DFT-r2SCAN run on Hf2CdB3 (hafnium cadmium boride) (#166) finished: magnetic moment per formula unit = 0.00 μB
DFT-PBE run on PuSc4 intermetallic (#38) finished: magnetic moment per formula unit = 0.00 μB
r2SCAN+rVV10 run on Na2MgF4 (sodium magnesium fluoride) (#61) finished: total spin moment = 0.00 μB/formula unit
DFT-PBE run on Os3Sn3Si4 (osmium tin silicide) (#229) finished: total spin moment per formula unit = 0.00 μB
DFT-r2SCAN run on Sc2Mo2C3 (C2/m) finished: total magnetic moment = 0.00 μB per formula unit
DFT-r2SCAN run on Ga4Co8Sc18GeSi (#123) (remark: the magnetic order is undecided) finished: net magnetic moment = 8.20 μB per formula unit
PBEsol+SOC run on europium dichloride (#62) finished: magnetic moment = 6.96 μB/formula unit
DFT-r2SCAN run on MoCoPt2 intermetallic (#194) finished: net magnetic moment = 0.00 μB/formula unit
r2SCAN+rVV10 run on Sn2BF4Cl3 (#157) finished: total magnetic moment = 0.00 μB per formula unit
DFT-r2SCAN run on MoPt2S4Te2 (C2/m) (remark: another spin order may be lower) finished: total spin moment per formula unit = 2.00 μB
vdW-DF-cx run on VCo2Zn intermetallic (#225) (remark: other calculations of this phase find no net moment) finished: magnetic moment = 0.99 μB per formula unit
AM05 run on Co4PtSi5 (P4/m) (remark: another spin order may be lower) finished: net moment per formula unit = 1.03 μB